With MACE-MPA-0 (machine-learned potential), we obtain for orthorhombic Mo1 P4 Ta2 W1 (#25) a lowest Γ-point phonon frequency excluding acoustic modes (imaginary reported as negative) of 74.78 cm^-1.
With r²SCAN+U, we obtain for orthorhombic Cl4 Cr1 Li1 (#74) a ⟨μ_spin(Cr)⟩ including induced moments of 3 μ_B.
Calculations on valence-band holes in rhombohedral S3 Se1 Zn4 (#160) with HSE06+SOC yield a maximum power factor divided by relaxation time at 600 K with a Seebeck coefficient magnitude of at least 100 μV/K of 7.4 ×10¹⁰ W/(m K² s).
With r²SCAN+rVV10 with HSE06 band edges, we obtain for the BaPbO3(121)/tetragonal ZrO2(100) heterointerface a VBO (BaPbO3 − ZrO2) of 0.35 eV and a CBO (BaPbO3 − ZrO2) of -4.82 eV.
With r²SCAN with HSE06 band edges, we obtain for Fe on Si's site in Si2ON2 (Cmc21) a PL band width W(300 K) for electron capture by the 0 state of 0.69 eV.
Calculations on orthorhombic Rh1 Ru1 Zn1 Zr1 (#47) with DFT (r2SCAN) yield an elastic constant C11 of 270 GPa, an elastic constant C12 of 155 GPa, an elastic constant C13 of 166 GPa, an elastic constant C22 of 273 GPa, an elastic constant C23 of 137 GPa and an elastic constant C33 of 270 GPa.
Calculations on monoclinic B1 S4 Sb1 Sn1 (#4) with r²SCAN+SOC yield an intrinsic S at 900 K of -411 μV/K.
With HSE06+SOC, we obtain for monoclinic Ca3 Sb4 Sr2 (#14) an intrinsic S at 300 K of -83 μV/K, an intrinsic S at 600 K of -108 μV/K and an intrinsic S at 900 K of -115 μV/K.
Calculations on L12 ZrIr3 (#221) with DFT (r2SCAN) yield a lightness in the CIE L*a*b* color space of 75, an a* value of 6, a CIELAB yellow-blue coordinate b* of -4 and a CIE 1976 a,b chroma of 7.
With r²SCAN+rVV10, we obtain for the W5Si3(100)/Fe2O3(10-11) interface (remark: this method failed a lab check: work of separation) an ideal work of separation of 2.63 J m⁻².
Calculations on rhombohedral Cd1 Hg6 S7 (#160) with PET-MAD-S 1.6 (machine-learned potential) yield a formation energy from the elements of -0.31 eV/atom.
With DFT (r2SCAN), we obtain for petedunnite (CaZnSi2O6) (#15) a high-frequency dielectric constant ε∞ (r2SCAN) of 3.06.
With DFT (PBEsol), we obtain for Ti3Ru3BP2 (P-62m) (remark: without LO-TO splitting) an ω_max(Γ) of 552 cm^-1.
With DFT (r2SCAN), we obtain for orthorhombic Al1 Ga3 N2 Sb2 (#35) a lowest Γ-point phonon frequency excluding acoustic modes (imaginary reported as negative) of -198.3 cm^-1.
Calculations on triclinic Cr1 Nb3 Se6 (#1) with DFT (r2SCAN) yield an elastic constant C45 of 1.7 GPa, an elastic constant C46 of 0.8 GPa and an elastic constant C56 of -4.0 GPa.
Calculations on an O self-interstitial (O_i) in orthorhombic Ca1 O2 Zn1 (#33) with hybrid DFT (HSE06) (remark: further charges may be stable) yield an E(2-/0) - E_VBM of 2.33 eV and an E_CBM - E(2-/0) of 1.51 eV.
With DFT (r2SCAN), we obtain for gamma-CuTi-type TiAg (at T = 300 K) a median speed of the phonons responsible for heat conduction along the easiest heat-flow direction of 1.9 km/s and a median relaxation time of heat-carrying phonons along the highest-κ direction of 3.8 ps.
Calculations on Cs2CoPdO4 (C2/m) with r²SCAN+U+rVV10 yield a maximum spin moment within an atomic sphere of 1.97 μ_B.
Calculations on rhombohedral Ga1 Sb1 Sn1 Te4 (#160) with r²SCAN+rVV10 yield a N(E) within ~0.2 eV of EF of 0.342 states/eV per atom.
With DFT (r2SCAN), we obtain for LaAlGe (P63/mmc) a 400–700 nm absorption cross section per volume of a sphere in water in the small-particle limit of 17 μm²/μm³ and a 700–1350 nm absorption cross section per volume of a sphere in water in the small-particle limit of 5.3 μm²/μm³.
With r²SCAN+SOC, we obtain for holes in thortveitite-type Sc2Ge2O7 (C2/m) (remark: The holes are so heavy that they may hop rather than move in bands, which the calculation assumes) a (PF/τ)_max (300 K) of 15 ×10¹⁰ W/(m K² s), a (PF/τ)_max (600 K) of 17 ×10¹⁰ W/(m K² s) and a (PF/τ)_max (900 K) of 20 ×10¹⁰ W/(m K² s).
With r²SCAN+SOC, we obtain for valence-band holes in trigonal Mg2 P2 Sr1 (#164) a thermopower at 300 K for a doping level of 1e+18 cm⁻³ of 558 μV/K, a thermopower at 300 K for a doping level of 1e+19 cm⁻³ of 362 μV/K, a thermopower at 300 K for a doping level of 1e+20 cm⁻³ of 185 μV/K and a thermopower at 300 K for a doping level of 1e+21 cm⁻³ of 58 μV/K.
With DFT (r2SCAN), we obtain for cubic Ca1 Fe1 Sc3 (#221) a 400–700 nm absorption cross section per volume of a sphere in water in the small-particle limit of 18 μm²/μm³ and a 700–1350 nm absorption cross section per volume of a sphere in water in the small-particle limit of 6.2 μm²/μm³.
With hybrid DFT (HSE06), we obtain for tetragonal Au2 Nb2 Ti1 (#139) a N(E) within ~0.2 eV of EF of 0.715 states/eV per atom.
With DFT (r2SCAN), we obtain for tetragonal Ca1 Ir2 Ti1 (#123) a formation energy from the elements of -0.70 eV/atom.
With hybrid DFT (HSE06), we obtain for monoclinic C5 Hf6 O1(0 1 0) surface (#12) (4.9 Å thin film) a theoretical energy gap of 0.00 eV.
With DFT (r2SCAN), we obtain for trigonal Ca1 Mg2 P2 (#164) (at T = 600 K) a wavenumber below which modes carry 50% of the heat in a polycrystal with 100 nm grains of 112 cm^-1 and a wavenumber below which modes carry 90% of the heat in a polycrystal with 100 nm grains of 212 cm^-1.
With r²SCAN+U, we obtain for Ba2FeSbO6 (Fm-3m) a bulk modulus B0 of 157 GPa.
With DFT (r2SCAN), we obtain for AgTaO2F2 (P21/m) a convex hull distance ΔE_hull of 19 meV per atom, a cohesive energy of 5.61 eV/atom, a ρ_calc of 6.90 g/cm^3 and a formation energy E_f calculated with spin–orbit coupling (SOC) of -2.557 eV/atom.
Calculations on tetragonal In2 K1 Rb1 Te4 (#97) with r²SCAN+rVV10 shifted to the HSE06 gap yield a theoretical onset energy in excess of the band gap Eg of 0.77 eV, a direct absorption edge (α = 10 μm⁻¹) of 2.86 eV, an α at 589 nm (direct transitions only) of 0.00 per μm and a photovoltaic efficiency limit of a 0.5 μm film from direct optical transitions of 7.6 %.
With r²SCAN+rVV10, we obtain for La3SnSi (Cmmm) a bulk modulus B0 of 55 GPa.
Calculations on KNbO3/Pb0.5Ba0.5TiO3 grown on Pb0.5Ba0.5TiO3(001) with a dielectric-dependent hybrid+SOC (remark: this method failed a lab check: barrier for electrons) yield a CBO (Pb0.5Ba0.5TiO3 − KNbO3) of 0.384 eV.